Q: What does r2SCAN+rVV10 give for triclinic C₂₈H₄₀N₂ (P1̄)?
A: The calculated Eg is 2.53 eV.